According to r2SCAN, the La3O3Sn (100) surface (space group #12) (top layer O, then Sn) has a surface energy of 0.65 J/m^2.